DFT results

When the Ga_Cd defect in Cd2OS (space group I-42d) is calculated with a hydrogen-like model (on r2SCAN's band mass) (remark: a hydrogen-like estimate), the donor level below the CBM (HSE06) is 0.01 eV and the depth of the deepest CTL from the closest band edge (HSE06 hybrid functional) is 0.01 eV.

We ran the study of a defect in HSE06 (with r2SCAN+rVV10's lattice and size correction) on the Ga_Ge defect in Ge4SeS3 (space group P-1) and found that its donor level below the CBM (HSE06) is 1.09 eV, its E_A − E_VBM of the defect (HSE06) is 0.56 eV and its depth of the deepest CTL from the closest band edge (HSE06 hybrid functional) is 0.56 eV.

We ran the study of a defect in HSE06 (with r2SCAN's lattice and size correction) on Bi on Si's site in BeZnSi2As4 (space group I-4) and found that its donor level below the CBM (HSE06) is 0.88 eV, its E_A − E_VBM of the defect (HSE06) is 1.36 eV and its depth of the deepest CTL from the closest band edge (HSE06 hybrid functional) is 0.88 eV.

When the Li_i defect in ZrTi2O6 (space group P1) is calculated with the study of a defect in HSE06 (with r2SCAN's lattice and size correction), the donor level below the CBM (HSE06) is 0.72 eV and the depth of the deepest CTL from the closest band edge (HSE06 hybrid functional) is 0.72 eV.

When O vacancy in La2Sn2O7 (space group Fd-3m) is calculated with the study of a defect in HSE06 (with r2SCAN's lattice and size correction), the donor level below the CBM (HSE06) is 1.53 eV and the depth of the deepest anion vacancy level from the nearest band edge (HSE06) is 1.53 eV.